amorphous Hf33La26Al24Y17 oxide was studied in r²SCAN+rVV10 (remark: a learned potential made the glass), where its c_v (harmonic, 100 K) equals 0.152 J/(g K), its c_v (harmonic, 150 K) equals 0.225 J/(g K), its c_v (harmonic, 200 K) equals 0.282 J/(g K), its c_v (harmonic, 250 K) equals 0.324 J/(g K), its c_v (harmonic, 300 K) equals 0.354 J/(g K) and its c_v (harmonic, 400 K) equals 0.393 J/(g K).
Within r²SCAN+rVV10, non-crystalline Ge35As17Te48 (remark: a learned potential made the glass) is found to have a c_v (harmonic, 100 K) of 0.190 J/(g K), a c_v (harmonic, 150 K) of 0.219 J/(g K), a c_v (harmonic, 200 K) of 0.232 J/(g K), a c_v (harmonic, 250 K) of 0.238 J/(g K), a c_v (harmonic, 300 K) of 0.242 J/(g K) and a c_v (harmonic, 400 K) of 0.246 J/(g K).
non-crystalline (ZnO)0.43(SnO2)0.4(HfO2)0.17 was studied in r²SCAN+rVV10 (remark: a learned potential made the glass), where its c_v (harmonic, 500 K) equals 0.441 J/(g K) and its c_v (harmonic, 600 K) equals 0.455 J/(g K).
Within r²SCAN+rVV10, amorphous Ga22S30Se27Te21 (remark: a learned potential made the glass) is found to have a c_v (harmonic, 100 K) of 0.220 J/(g K), a c_v (harmonic, 150 K) of 0.268 J/(g K), a c_v (harmonic, 200 K) of 0.294 J/(g K), a c_v (harmonic, 250 K) of 0.309 J/(g K), a c_v (harmonic, 300 K) of 0.318 J/(g K) and a c_v (harmonic, 400 K) of 0.327 J/(g K).